Calculated properties

Formula, Space group, Functional, Result
Pt2Cu3Zn, P21/m, r²SCAN, principal EFG component V_zz at the Zn site 4.75 ×10²¹ V/m²; asymmetry parameter of the electric field gradient at Zn 0.02; Zn NQCC (absolute value) 14.0 MHz; highest pure quadrupole resonance frequency of zinc 4.20 MHz
Rb8HBr3Cl4, R-3m, r2SCAN+rVV10, principal EFG component V_zz at the H site 0.005 ×10²¹ V/m²; asymmetry parameter of the electric field gradient at H 0.00; H NQCC (absolute value) 0.0004 MHz; highest pure quadrupole resonance frequency of hydrogen 0.0003 MHz; principal EFG component V_zz at the Br site -0.86 ×10²¹ V/m²; asymmetry parameter of the electric field gradient at Br 0.05
La2PN4, Pnma, r²SCAN, principal EFG component V_zz at the P site 0.72 ×10²¹ V/m²; asymmetry parameter of the electric field gradient at P 0.40
CaMnCoC2, I-4m2, r²SCAN, principal EFG component V_zz at the Ca site -2.38 ×10²¹ V/m²; asymmetry parameter of the electric field gradient at Ca 0.00; Ca NQCC (absolute value) 2.35 MHz; highest pure quadrupole resonance frequency of calcium 0.503 MHz; principal EFG component V_zz at the Mn site 6.57 ×10²¹ V/m²; asymmetry parameter of the electric field gradient at Mn 0.00